Q: What does r2SCAN shifted to the HSE06 gap give for Ba3CaP2N6 (P-3m1)?
A: The refractive index at long wavelengths is 2.11, the electronic permittivity is 4.44, the refractive index at 589 nm is 2.19, the birefringence at long wavelengths is 0.161, the birefringence at 589 nm is 0.187 and the onset of direct absorption at 1 per μm is 3.36 eV.